| crystal | symmetry | system | method | remark | result | observed |
|---|---|---|---|---|---|---|
| SbF$_3$ | Ama2 | - | hybrid DFT (HSE06) | - | theoretical least direct gap 6.17 eV | - |
| CoNiFe$_6$ | Cmmm | - | PBEsol+DMFT | - | largest lasting moment of a d shell in the paramagnet 2.067 μB; largest instantaneous moment of a d shell 2.494 μB | - |
| Pnma Ca2Si(001) on P21 Te2O5(100) | - | - | r2SCAN+rVV10 | - | work of separation 4.94 J/m²; shortest distance across 1.66 Å; interface dipole -3.07 eV | - |
| LaCrRuO$_6$ | P-1 | - | r2SCAN+U | - | volume 12.9 Å³ per atom | - |
| Ru$_5$PdAl$_6$ | Immm | - | DFT (r2SCAN) | - | interband ε2 (3 eV) 11; interband ε2 (5 eV) 6.0 | - |
| Sn$_{0.636}$Zr$_{0.364}$Se$_2$ | P-3m1 | random mixed crystal | r2SCAN+rVV10 | - | volume 26.4 Å³ per atom | - |
| Ti$_6$Rh$_5$Zn | C2/m | - | DFT (r2SCAN) | - | plasma frequency 2.13 eV; rms Fermi velocity 1.90 ×10⁵ m/s; resistivity times mean free path 23.0 ×10⁻¹⁶ Ω m²; lowest plasma frequency 1.80 eV; highest plasma frequency 2.42 eV; resistivity times mean free path along best axis 19.4 ×10⁻¹⁶ Ω m² | - |
| YbCl2 | Pbca | - | revTPSS | - | energy of formation -2.27 eV per atom | formation enthalpy = -184.5 kcal/mol (298 K, solution calorimetry) |
| Ho$_2$NiB$_4$O$_{10}$ | P2$_1$/c | 300 K | r2SCAN+U | - | lattice thermal conductivity 10 W/(m K); isotopically pure lattice thermal conductivity 11 W/(m K); lattice thermal conductivity in 100 nm grains 5.3 W/(m K); lattice thermal diffusivity 3.8 mm²/s; isochoric heat capacity 2.73 MJ/(m³ K); heat capacity weighted anharmonic linewidth percent of frequency 0.97 | - |
| Na3SiO3(OH)·H2O | P21/c | - | DFT (r2SCAN) | - | energy above hull 1 meV/atom; cohesive energy 4.34 eV/atom; density 2.40 g/cm³ | - |
| HfV$_2$O$_6$ | Pbcn | bands: r2scan, kelvin: 600 | r2SCAN+DMFT on the frontier bands at 600 K, paramagnetic | - | gap of the paramagnet by DMFT on the frontier bands 1.52 eV; lasting local moment by DMFT on the frontier bands 1 μB | - |
| Hf$_4$CoNi$_3$ | Pmm2 | - | DFT (r2SCAN) | - | mean Bader charge (Hf) 1.45 e; mean Bader charge (Co) -1.48 e; mean Bader charge (Ni) -1.44 e | - |
| CuAlTeS(110) surface | Cc | Te-terminated, with Al beneath, from the bulk band edges | DFT (r2SCAN) | - | surface ionization energy 5.38 eV | - |
| U$_2$AsON | P3m1 | - | DFT (r2SCAN) | - | resistivity times mean free path along worst axis 178 ×10⁻¹⁶ Ω m²; spin polarisation of current 100 % | - |
| Ti$_2$CdI$_4$ | C2/m | - | PET-OMat-S (machine-learned potential) | doubtful: it relaxed to a cell whose proportions differ from the given one's by over 8% | volume 37.6 Å³ per atom | - |
| Pd(AsF6)2 | P-1 | electrons | HSE06+SOC | The electrons are so heavy that they may hop rather than move in bands, which the calculation assumes | Seebeck coefficient at 900 K (doping 1e+18 per cm³) -797 μV/K; Seebeck coefficient at 900 K (doping 1e+19 per cm³) -599 μV/K; Seebeck coefficient at 900 K (doping 1e+20 per cm³) -400 μV/K; Seebeck coefficient at 900 K (doping 1e+21 per cm³) -195 μV/K | - |
| RbKMgSnS$_4$ | I222 | lithium substitutional on magnesium | r2SCAN, against HSE06's band edges | - | dopant acceptor level above the valence-band top 1.18 eV; defect's deepest level, from the nearer band edge 1.18 eV | - |
| Fe$_2$Mo | P6$_3$/mmc | - | PBEsol+DMFT | - | theoretical band gap 0.00 eV | - |
| Ba$_3$Mg$_3$SbAs$_2$H$_3$ | R3 | - | N12 | doubtful: it includes the strain energy of another functional's geometry | energy of formation -0.61 eV per atom | - |
| MgZrMoO$_6$ | P4$_2$nm | - | DFT (r2SCAN) | - | electron mass (in the ab plane) 4.1 m_e; electron mass (along c) 1.5 m_e | - |
| Y$_2$Ni | Pnma | - | DFT (r2SCAN) | - | reflectance (450 nm) 43 %; reflectance (550 nm) 51 %; reflectance (633 nm) 52 %; reflectance (650 nm) 52 % | - |
| a-Hf$_{0.44}$Ta$_{0.29}$Al$_{0.22}$Sc$_{0.05}$O$_{2.01}$ | - | - | r2SCAN+rVV10 | a learned potential made the glass; this method failed its lab check; its conductivities tend to be low | Allen-Feldman thermal conductivity (100 K) 0.368 W/(m K); Allen-Feldman thermal conductivity (150 K) 0.520 W/(m K); Allen-Feldman thermal conductivity (200 K) 0.639 W/(m K); Allen-Feldman thermal conductivity (250 K) 0.727 W/(m K); Allen-Feldman thermal conductivity (400 K) 0.877 W/(m K); Allen-Feldman thermal conductivity (500 K) 0.925 W/(m K) | - |
| Rb$_3$Hg$_2$Cl$_7$ | I4/mmm | - | r2SCAN+rVV10 | - | electron density of states mass 0.50 m_e; effective density of conduction states at 300 K 8.8e+18 per cm³; distance to the next conduction band 1.50 eV; hole mass 0.95 m_e; hole density of states mass 3.1 m_e; effective density of valence states at 300 K 1.4e+20 per cm³ | - |
| TiNi3SiGe | P-6m2 | - | DFT (r2SCAN) | - | density of states within about 0.2 eV of the Fermi level 0.663 states/eV per atom | - |